First-principles data

r²SCAN gives orthorhombic zinc gallium selenide in No. 25 a total magnetic moment of 0.00 μB per formula unit.
HSEsol gives Cs3Nd(PO4)2 in P21/m (remark: 4f moments left out) a total magnetic moment of 0.00 μB per formula unit.
r²SCAN gives Ti17O24S10 in C2 a total magnetic moment of 0.00 μB per formula unit.
r²SCAN gives V5P3N in P63/mcm a total magnetic moment of 0.00 μB per formula unit.